Simulation summary

When tetragonal MoCo (space group P4/mmm, #123) is calculated with vdW-DF2, the unit cell volume (Z = 1) is 27.62 Å³ and the volume per atom is 13.81 Å³.
We ran PET-OMAD-S (machine-learned potential) on trigonal Cd5HgSe6 (space group P-3m1, #164) and found that its unit cell volume (12 atoms) is 268.9 Å³.
We ran r2SCAN on cubic Pr3Sn (space group Pm-3m, #221) and found that its unit cell volume is 124.1 Å³ and its number of formula units Z is 1.
We ran r2SCAN on trigonal SrPbCu2As2 (space group P-3m1, #164) and found that its unit cell volume is 131.2 Å³ and its number of formula units Z is 1.
We ran r²SCAN+rVV10 on BaPtH4 (space group C2/c) and found that its unit cell volume (24 atoms) is 332.4 Å³.
We ran PET-OMat-S (machine-learned potential) on monoclinic Sc2AlInN4 (space group Cm, #8) and found that its unit cell volume is 178.6 Å³ and its number of formula units Z is 2.
We ran PET-MAD-S 1.6+D3(BJ) (machine-learned potential) on C20H18 (space group C2) and found that its unit cell volume (76 atoms) is 667.2 Å³.
We ran LDA on BGe2P (space group I-42d) and found that its unit cell volume is 258.0 Å³ and its number of atoms in the cell is 16.
We ran BEEF-vdW on tetragonal Sn2GePb (space group I-42d, #122) and found that its unit cell volume is 574.6 Å³ and its number of formula units Z is 4.
We ran r2SCAN on tetragonal WS3 (tungsten trisulfide) (space group P4/nmm, #129) and found that its unit cell volume is 241.2 Å³ and its number of formula units Z is 2.
We ran r²SCAN+rVV10 on tetragonal AuInSnTe4 (space group I-4, #82) and found that its unit cell volume is 476.3 Å³ and its number of atoms in the cell is 14.
We ran PET-MAD-S 1.6 (machine-learned potential) on tetragonal CsRbPb2Cl6 (space group P4/mmm, #123) and found that its unit cell volume is 363.0 Å³ and its number of formula units Z is 1.